Computed values

We ran r²SCAN + SOC on O7RaSi2Zn2 (space group Cmcm) and found that its spin splitting of the valence band is 0.00 meV, its valence-band linear Rashba/Dresselhaus spin-splitting coefficient is 0.00 eV Å, its conduction-band spin splitting Δ_c is 0.00 meV and its spin-splitting parameter α of the conduction band is 0.00 eV Å.